At the r2SCAN meta-GGA level, CsLuF4 (P21/c) (gap: own, wavelength: 589, thickness: 500) shows a calculated absorption onset offset E_onset − Eg of 0.42 eV, a calculated Kane parameter Ep for the transition across the lowest direct bandgap of 0.29 eV, a variation of the optical absorption onset with polarisation of 0.06 eV, an absorption coefficient at 589 nm of 0.00 per μm, a maximum theoretical power conversion efficiency (PCE) of a solar absorber layer 500 nm thick of 0.0 % and an index of refraction at 589 nm of 1.53.
At the an independent-particle absorption spectrum (r2SCAN, shifted to HSE06's gap) level, LiRaF₃ (Pm-3m, no. 221) (gap: HSE06, wavelength: 193, thickness: 500) shows a calculated absorption onset offset E_onset − Eg of 0.47 eV, an index of refraction at 193 nm of 1.68 and an optical anisotropy Δn (193 nm) of 0.000.
At the an independent-particle absorption spectrum (r2SCAN+rVV10, shifted to G0W0's gap) level, BaCdS₂ (Pnma, no. 62) (gap: G0W0, wavelength: 589, thickness: 500) shows a calculated absorption onset offset E_onset − Eg of 0.20 eV, an index of refraction at 589 nm of 2.39 and an optical anisotropy Δn (589 nm) of 0.018.
According to an independent-particle absorption spectrum (r2SCAN, shifted to HSE06's gap), ThSeS (Pnma, no. 62) (gap: HSE06, wavelength: 589, thickness: 500) has a calculated absorption onset offset E_onset − Eg of 1.09 eV, a variation of the optical absorption onset with polarisation of 0.21 eV, an absorption coefficient at 589 nm of 0.09 per μm, a maximum theoretical power conversion efficiency (PCE) of a solar absorber layer 500 nm thick of 8.0 %, an index of refraction at 589 nm of 3.30 and an optical anisotropy Δn (589 nm) of 0.101.